Computed values

Co1 La1 Sn5 [P4/mmm] by r2SCAN -> volume of the unit cell 167.9 Å³, number of formula units Z 1
Ba1 Rh2 Zn2 [I4/mmm] by PET-OMat-S (machine-learned potential) -> unit cell volume (10 atoms) 211.7 Å³
Ba3 I4 O2 Sr1 [Cm] by MACE-MPA-0 (machine-learned potential) -> volume of the conventional unit cell (20 atoms) 724.0 Å³
Al2 Ni1 [I41/amd] by MACE-MPA-0 (machine-learned potential) -> unit cell volume 171.3 Å³, number of atoms in the cell 12
Al1 Ga4 Ni5 [P4/mmm] by MACE-MPA-0 (machine-learned potential) -> unit cell volume 123.3 Å³, number of formula units Z 1
Cu1 P1 Zn1 [P-62m] by r2SCAN -> volume of the unit cell (Z = 3) 125.6 Å³
Ge3 Si2 Sn5 [R3m] by r2SCAN -> volume of the conventional unit cell (hexagonal axes) 849.3 Å³, number of formula units Z 3, volume per atom 28.31 Å³
Al1 Nb2 [I4/mmm] by rev-vdW-DF2 -> cell volume 104.9 Å³, number of atoms in the cell 6
Hf3 Lu8 Se18 [Cm] by r2SCAN+D4 -> volume of the conventional unit cell 1529 Å³, number of formula units Z 2
As1 Te2 [C2/m] by r2SCAN -> cell volume (12 atoms) 397.4 Å³, volume per atom 33.12 Å³
inverse Heusler Fe2CoGe by r2SCAN -> unit cell volume 184.3 Å³, number of atoms in the cell 16
Ge4 H3 Mg2 Sc2 Sr1 Tb3 [P4/nmm] by r2SCAN -> cell volume (30 atoms) 568.8 Å³
Fe1 Mn2 Ni1 [P4/mmm] by PBE -> unit cell volume (Z = 2) 94.53 Å³
Br3 Cs2 F3 In2 [R3m] by LDA -> unit cell volume (hexagonal axes, Z = 3) 776.8 Å³
Ge1 Si1 [P-6m2] by GFN1-xTB (tight binding) -> volume of the conventional unit cell 92.72 Å³, number of formula units Z 2
cubic perovskite caesium calcium fluoride by PBE -> volume of the unit cell (Z = 1) 95.94 Å³, volume per atom 19.19 Å³